formula; symmetry; theory; result
Ga4N3P; P-43m; r²SCAN+D3(BJ)-ATM; "volume of the unit cell 106.1 Å³; number of formula units Z 1"
YScCu2O4; P-3m1; r²SCAN+D3(BJ); "volume of the unit cell 111.2 Å³; number of atoms in the cell 8"
CaScCu2Si2; P-3m1; vdW-DF3-opt2; volume of the unit cell (6 atoms) 103.7 Å³
LaCd2; P6/mmm; r2SCAN; "volume of the unit cell (Z = 1) 80.25 Å³; volume per atom 26.75 Å³"
PtCu3; R-3m; r²SCAN+D3(BJ)-ATM; volume of the unit cell (hexagonal axes, Z = 6) 302.7 Å³
Sr2GeSe4; Ama2; PBEsol; volume of the unit cell (Z = 4) 789.3 Å³
Na2AuBi; Cmcm; r2SCAN; volume of the unit cell (Z = 4) 427.8 Å³
Ti2SbSe6; C2/m; rev-vdW-DF2; "volume of the unit cell 431.6 Å³; number of atoms in the cell 18"
Ta2Al; Cmcm; r2SCAN; "volume of the unit cell 206.3 Å³; number of atoms in the cell 12"
Sr5As4; Cmce; r²SCAN+rVV10; volume of the unit cell (Z = 4) 1064 Å³
ordered Rb0.5K0.5AuSe0.5S0.5; Amm2; r2SCAN; "volume of the unit cell 364.3 Å³; number of atoms in the cell 12"
Zr6CO2; P-31m; r2SCAN; "volume of the unit cell 146.2 Å³; number of formula units Z 1"
Sr4PbTe5; I4/m; r2SCAN; volume of the unit cell (Z = 2) 744.4 Å³
Pb2SnSe3; I4/mmm; MACE-MPA-0 (machine-learned potential); "volume of the unit cell (Z = 2) 352.5 Å³; volume per atom 29.37 Å³"
BaCoF6; R-3m; r²SCAN+rVV10; "volume of the unit cell (hexagonal axes) 329.2 Å³; number of atoms in the cell 24; volume per atom 13.72 Å³"
W3MnCo4P4; Pm; MACE-MPA-0 (machine-learned potential); volume of the unit cell (Z = 1) 141.1 Å³
Tl3SnCl7; Cm; r²SCAN+rVV10; "volume of the unit cell 688.8 Å³; number of atoms in the cell 22; volume per atom 31.31 Å³"
RbZr2N3; I4/mmm; r2SCAN; volume of the unit cell (12 atoms) 192.7 Å³
GeSi11; R3; PET-OMat-S (machine-learned potential); "volume of the unit cell (hexagonal axes) 743.2 Å³; number of atoms in the cell 36"
SrP3; C2/m; r²SCAN+rVV10; "volume of the unit cell 350.7 Å³; number of atoms in the cell 16"
Mn2CuNiIn8; P422; MACE-MPA-0 (machine-learned potential); "volume of the unit cell 244.2 Å³; number of formula units Z 1"
V2WCr; F-43m; r2SCAN; volume of the unit cell (Z = 4) 213.8 Å³
C6H13NO2; P1; r²SCAN+rVV10; "volume of the unit cell 335.3 Å³; number of formula units Z 2; volume per atom 7.620 Å³"
SnGeSb; P-3m1; PBEsol; volume of the unit cell (6 atoms) 198.9 Å³